Simulation summary

| formula | space group | functional | result |
|---|---|---|---|
| Sc$_{2}$Ru$_{3}$Ga$_{2}$ | #12 | DFT-r2SCAN | average Sc Bader charge 1.53 e; average Ru Bader charge -1.06 e; average Ga Bader charge 0.05 e |
| HfNb$_{2}$Al$_{4}$ | #139 | DFT-r2SCAN | average Hf Bader charge 1.31 e; average Nb Bader charge 0.07 e; average Al Bader charge -0.36 e |
| La2PdSi3 | Imm2 | DFT-r2SCAN | average La Bader charge 1.52 e; average Pd Bader charge -1.04 e; average Si Bader charge -0.66 e |
| Sr$_{2}$LaPaO$_{6}$ | #14 | DFT-r2SCAN | average Sr Bader charge 1.61 e; average La Bader charge 2.12 e; average Pa Bader charge 2.89 e; average O Bader charge -1.37 e |
| Y2RhIrGa | Imm2 | DFT-r2SCAN | average Y Bader charge 1.67 e; average Rh Bader charge -1.43 e; average Ir Bader charge -1.90 e; average Ga Bader charge -0.02 e |
| Np$_{3}$Rh$_{4}$P$_{4}$ | #71 | DFT-r2SCAN | average Np Bader charge 1.49 e; average Rh Bader charge -0.34 e; average P Bader charge -0.78 e |
| CH7N5O3 | P-1 | r2SCAN+rVV10 | average C Bader charge 1.84 e; average H Bader charge 0.48 e; average O Bader charge -0.59 e; average N Bader charge -0.68 e |
| SrAuGa$_{6}$ | #123 | DFT-r2SCAN | average Sr Bader charge 1.38 e; average Au Bader charge -1.12 e; average Ga Bader charge -0.04 e |
| Sm3Bi7 | Immm | r2SCAN+rVV10 | average Sm Bader charge 1.46 e; average Bi Bader charge -0.63 e |
| Sr$_{2}$MgAl$_{3}$Ge$_{4}$ | #115 | DFT-r2SCAN | average Sr Bader charge 1.39 e; average Mg Bader charge 1.51 e; average Al Bader charge 1.30 e; average Ge Bader charge -2.05 e |
| maricite NaFePO$_{4}$ | - | r2SCAN+U | average Na Bader charge 0.89 e; average Fe Bader charge 1.48 e; average P Bader charge 3.86 e; average O Bader charge -1.56 e |
| Ca2Ni4Ge3 | Cmce | DFT-r2SCAN | average Ca Bader charge 1.32 e; average Ni Bader charge -0.38 e; average Ge Bader charge -0.37 e |
| CaTiO$_{3}$ | #74 | DFT-r2SCAN | average Ca Bader charge 1.61 e; average Ti Bader charge 2.34 e; average O Bader charge -1.32 e |
| BaIn$_{2}$Bi$_{2}$ | #194 | r2SCAN+rVV10 | average Ba Bader charge 1.27 e; average In Bader charge 0.32 e; average Bi Bader charge -0.95 e |
| Na$_{3}$Cd$_{2}$SbS$_{6}$ | #12 | DFT-r2SCAN | average Na Bader charge 0.86 e; average Cd Bader charge 1.02 e; average Sb Bader charge 1.77 e; average S Bader charge -1.07 e |
| Zn$_{4}$P$_{6}$N$_{12}$S | #217 | DFT-r2SCAN | average Zn Bader charge 1.20 e; average P Bader charge 3.65 e; average N Bader charge -2.14 e; average S Bader charge -0.97 e |
| radtkeite (Hg$_{3}$S$_{2}$ICl) | - | r2SCAN+rVV10 | average Hg Bader charge 0.62 e; average S Bader charge -0.39 e; average I Bader charge -0.44 e; average Cl Bader charge -0.63 e |
| Sr(AsF6)2 | I-42d | DFT-r2SCAN | average Sr Bader charge 1.78 e; average As Bader charge 3.27 e; average F Bader charge -0.69 e |
| ZnRh$_{5}$S$_{8}$ | #216 | DFT-r2SCAN | average Zn Bader charge 0.93 e; average Rh Bader charge 0.60 e; average S Bader charge -0.49 e |
| ordered PdTe$_{1.6}$Se$_{0.4}$ | #8 | r2SCAN+rVV10 | average Pd Bader charge -0.09 e; average Te Bader charge 0.13 e; average Se Bader charge -0.31 e |
| Rb2AgCl7 | C2/m | r2SCAN+rVV10 | average Rb Bader charge 0.88 e; average Ag Bader charge 0.91 e; average Cl Bader charge -0.38 e |
| Hf$_{2}$Pd$_{2}$In | #127 | DFT-r2SCAN | average Hf Bader charge 1.68 e; average Pd Bader charge -1.55 e; average In Bader charge -0.26 e |
| Co$_{3}$IrSe$_{8}$ | #12 | r2SCAN+rVV10 | average Co Bader charge 0.53 e; average Ir Bader charge 0.23 e; average Se Bader charge -0.23 e |
| LiPa$_{9}$O$_{20}$ | #2 | DFT-r2SCAN | average Li Bader charge 0.94 e; average Pa Bader charge 2.80 e; average O Bader charge -1.31 e |